First-principles data

Q: What does r2SCAN give for Li2CdSn [Fm-3m]?
A: The calculated band gap is 0.00 eV.

Q: What does r2SCAN+rVV10 give for a Pb2HgCrO6(001) slab [P-1] (outermost layer O, subsurface PbO)?
A: The outer atoms move out from slab middle (O) is -0.13 Å.

Task: estimate the r2SCAN+rVV10 result for ZnS(110) (F-43m) deposited on GeSe(001) (Pnma).
Answer: work of separation 0.387 J/m², shortest distance across 2.67 Å and interface dipole 0.704 eV

Q: What does r2SCAN+D3(BJ)-ATM give for Cs4Au2PAs [Amm2] (remark: doubtful)?
A: The mean electronic relative permittivity is 6.307 and the long-wavelength refractive index (mean over directions) is 2.511.

Q: What does rVV10 give for a neutral Te vacancy (site 1 of 2) in Hf5S6Se2Te2 [Cm] (30-atom cell, from the pure elements) (remark: doubtful: it relaxed to a cell whose proportions differ from the given one's by over 8%)?
A: The formation energy is 2.62 eV.

Q: What does r2SCAN give for Sr2MgAg2Zn [Ibam]?
A: The quadrupole coupling size (Mg) is 1.74 MHz, the highest NQR line (Mg) is 0.481 MHz, the field gradient Vzz (Ag) is 2.52 ×10²¹ V/m², the field gradient's asymmetry (Ag) is 0.11, the field gradient Vzz (Zn) is 0.68 ×10²¹ V/m² and the field gradient's asymmetry (Zn) is 0.04.

Q: What does r2SCAN+rVV10 give for Na2ZrS3 [C2/m]?
A: The calculated band gap is 2.11 eV.

Task: estimate the r2SCAN+rVV10 shifted to the HSE06 gap result for RbYbCl3 [P6_3/mmc].
Answer: calculated onset above band gap 0.02 eV, onset of direct absorption at 10 per μm 3.03 eV, direct absorption at 589 nm 0.00 per μm and efficiency of an ideal solar cell 0.5 μm thick by direct absorption 10.1 %

Task: estimate the r2SCAN+rVV10 with HSE06 band edges result for a bilayer with TeO2 on top of WSeTe (remark: this method failed a lab check: barrier for holes).
Answer: hole barrier from the lower sheet into the upper 1.97 eV

Q: What does PET-MAD-S 1.6+D3(BJ) (machine-learned potential) give for beta-PbO2 [P42/mnm]?
A: The lowest optical phonon at the zone centre (negative if imaginary) is -25.78 cm⁻¹.

Task: estimate the MS1 result for Al6NP4As [P3m1] (at 4 gigapascals).
Answer: calculated band gap 0.70 eV

Q: What does HSE06 + spin-orbit coupling give for electron transport in KSnAs [P6_3mc]?
A: The highest power factor over relaxation time (with a coefficient of at least 100 microvolt per K, 300 K) is 13 ×10¹⁰ W/(m K² s).

Task: estimate the r2SCAN+rVV10 result for C4H13NO6P2Zn [P-1].
Answer: electrons per atom (filled shells, C 2p) 3.2, band centre from the valence band top (filled shells, C 2p) -3.80 eV, electrons per atom (filled shells, P 3p) 1.3, band centre from the valence band top (filled shells, P 3p) -5.01 eV, electrons per atom (filled shells, O 2p) 5.1 and band centre from the valence band top (filled shells, O 2p) -2.74 eV

Task: estimate the r2SCAN result for URhGa5 [P4/mmm].
Answer: density of states within about 0.4 eV of the Fermi level 0.707 states/eV per atom

Q: What does r2SCAN+rVV10 with HSE06 band edges give for Ni(111) on ZrO2-ended BaZrO3(001) (cubic perovskite structure)?
A: The electron barrier is 1.75 eV.

Q: What does r2SCAN give for ScHf2Fe4Ge4 [Immm]?
A: The plasma frequency is 1.86 eV, the rms Fermi velocity is 2.20 ×10⁵ m/s, the resistivity times mean free path is 33.7 ×10⁻¹⁶ Ω m², the lowest plasma frequency is 1.82 eV, the highest plasma frequency is 1.92 eV and the resistivity times mean free path along best axis is 33.1 ×10⁻¹⁶ Ω m².

Task: estimate the r2SCAN+rVV10 result for AlTaO4(010) (Pbcn) deposited on In2Ge2O7(010) (C2/m).
Answer: work of separation 1.58 J/m², shortest distance across 1.81 Å and interface dipole 0.119 eV

Q: What does r2SCAN give for SrZn3Al [I4mm]?
A: The states at the Fermi level per eV per atom of its element (Sr 4d) is 0.73, the states at the Fermi level per eV per atom of its element (Zn 3d) is 0.010 and the states at the Fermi level per eV per atom of its element (Al 3p) is 0.62.

Task: estimate the r2SCAN+rVV10 result for LaYAsSe [R3m].
Answer: formation energy -2.05 eV/atom

Q: What does PET-OMAD-S (machine-learned potential) give for In2GaPAs2 [Imm2]?
A: The lowest optical phonon at the zone centre (negative if imaginary) is 50.38 cm⁻¹, the mean lattice thermal conductivity at 300 K is 16.18 W/(m K) and the mean lattice thermal conductivity at 300 K with a single isotope of each element is 16.23 W/(m K).

Task: estimate the r2SCAN+rVV10 result for Ba8As5H [I-4].
Answer: volume 34.4 Å³/atom

Task: estimate the HSE06 result for CuInNO [Pmc2_1].
Answer: volume 13.6 Å³/atom

Q: What does r2SCAN+rVV10 give for Co(0001) on NaF(001) (rock salt structure)?
A: The spacing is 2.49 Å.

Task: estimate the r2SCAN result for Fe2VSe4 [C2/m].
Answer: formation energy -0.56 eV/atom